r2SCAN+rVV10 gives Ba4GaBr3 (P2/c, no. 13) a nearest neighbours (Ba–Ga) of 3.19 Å and a nearest neighbours (Ba–Br) of 3.31 Å.